compound	space group	functional	remark	result
SrRuH8	P21/m	r²SCAN+rVV10	-	total spin moment 0.00 μB/formula unit
orthorhombic Hf₂UN₄	Cmcm	r2SCAN meta-GGA	-	total magnetization 0.00 μB per formula unit
tetragonal NbTaSe	P4/nmm	rev-vdW-DF2	-	total magnetic moment 0.00 μB per formula unit
CuAlSn2P4	I-4	r2SCAN meta-GGA	-	total spin moment per formula unit 0.00 μB
hexagonal IrSr₃N₃	P6₃/m	r2SCAN meta-GGA	-	total magnetic moment per formula unit 0.93 μB
rhombohedral NiTi₃Na₄O₈	R3̄m	r2SCAN meta-GGA	another spin order may be lower	total magnetization 4.0 μB per formula unit
monoclinic Lu₂BaF₈	C2/m	r2SCAN meta-GGA	-	net moment per formula unit 0.00 μB
L12 PdNi₃	Pm3̄m	r²SCAN+rVV10	-	total magnetic moment 2.56 μB per formula unit
hexagonal Ti₄KO₃N₂	P6̄m2	r²SCAN+rVV10	-	net magnetic moment 0.00 μB/formula unit
KCdAs	P63/mmc	r2SCAN meta-GGA	-	net moment per formula unit 0.00 μB
monoclinic CrLi₂Br₅	Cm	vdW-DF-cx	-	total magnetic moment 0.00 μB per formula unit
TiPSe3	R-3	PBE+D3(BJ)	another spin order may be lower	net moment 0.96 μB/formula unit
tetragonal RuTh₃SrS₃	P4/mmm	r²SCAN+rVV10	-	magnetic moment 0.00 μB/formula unit
tetragonal Hg₂Mg	I4/mmm	DFT (PBE)	-	total spin moment 0.00 μB per formula unit
orthorhombic CrNb₃N₃	Immm	r²SCAN+rVV10	another spin order may be lower	total spin moment per formula unit 1.40 μB
rhombohedral rubidium hydrogen selenide	R3m	r²SCAN+rVV10	-	net moment per formula unit 0.00 μB
tetragonal Ag₄TiLi₃	P4/nmm	r2SCAN meta-GGA	-	total magnetic moment per formula unit 0.00 μB
Ag2PbOsCl8	P2/m	r²SCAN+rVV10	-	net moment 0.00 μB/formula unit
triclinic Mo₂MnCl₁₀	P1̄	r²SCAN+U+rVV10	-	total magnetic moment per formula unit 1.00 μB
cubic Cu₄NbIn	F4̄3m	HISS	another spin order may be lower	magnetic moment 1.97 μB per formula unit
orthorhombic Ti₅B₆	Cmmm	r2SCAN meta-GGA	-	net magnetic moment 0.00 μB per formula unit
CrSi	F-43m	AM05	another spin order may be lower	magnetic moment 2.03 μB per formula unit
orthorhombic MnOF	Pnma	DFT-LDA	other calculations of this phase find no net moment	total magnetic moment per formula unit 4.00 μB
Mg2Mn(CN2)3	P-3m1	r2SCAN meta-GGA	-	magnetic moment 0.00 μB per formula unit
orthorhombic MgB₁₂C₂	Imma	r2SCAN meta-GGA	-	magnetic moment per formula unit 0.00 μB
Bi2CoAlO6	R3	r²SCAN+U	-	magnetic moment per formula unit 0.00 μB
Ba2In2Te3	I213	r²SCAN+rVV10	-	total magnetic moment per formula unit 0.00 μB
Ti4O5F	C2	r2SCAN meta-GGA	-	net magnetic moment 0.00 μB/formula unit
Lu2S3	R-3c	DFT (PBE)	-	magnetic moment per formula unit 0.00 μB
tetragonal Rb₂N₃I	I4/mmm	r²SCAN+rVV10	-	magnetic moment 0.00 μB/formula unit
Li4PaS4	C2/m	r2SCAN meta-GGA	-	magnetic moment 0.00 μB/formula unit
cubic manganese disulfide	Fd3̄m	DFT (PBEsol)	-	net magnetic moment 2.78 μB per formula unit